DFT results

Calculations on alpha-B2O3 with hybrid DFT (HSE06) yield a calculated E_g^dir of 8.71 eV. With SG4, we obtain for monoclinic Br2CaH4O2 in C2/m a lowest q = 0 optical phonon frequency ν_opt (minus sign if imaginary) of 34.31 cm⁻¹. With PET-MAD-S 1.6 (machine-learned potential), we obtain for ZnCdSn2P2As2 in C2 (+3% uniaxial strain along [001], other dimensions held) (remark: without LO-TO splitting) a highest phonon wavenumber at q = 0 (without LO–TO splitting) of 312 cm⁻¹. Calculations on monoclinic Cl4F2Rb2Zr in C2/m with r²SCAN+rVV10 yield an electric field gradient (EFG) V_zz at fluorine nuclei of 1.56 ×10²¹ V/m² and a F-site field-gradient asymmetry parameter of 0.89. With PET-OMAD-S (machine-learned potential), we obtain for orthorhombic BiMgPSn in I2_12_12_1 a G_H of 14.40 GPa, a Young's modulus (Voigt–Reuss–Hill average) of 38.64 GPa, an isotropic Poisson ratio (VRH) of 0.342, a longitudinal sound velocity v_l (polycrystalline) of 3.345 km/s, a transverse acoustic velocity v_T in polycrystalline form of 1.640 km/s and a Debye temperature (elastic) of 177.1 K. With r²SCAN+rVV10, we obtain for the orthorhombic ZrGe(110)/tetragonal Bi2OS2(001) interface a smallest cross-interface atomic separation of 2.46 angstrom and a dipole-induced potential shift at the interface of -0.235 eV. Calculations on rhombohedral C4Ti3W in R-3m with DFT-PBEsol yield a ρ(300 K) of 29 μΩ·cm. Calculations on trigonal F9NiPd2 in P321 with hybrid DFT (HSE06) yield a magnitude of the largest Ni magnetic moment within atomic spheres of 1.76 μB and a magnitude of the largest Pd magnetic moment within atomic spheres of 0.33 μB.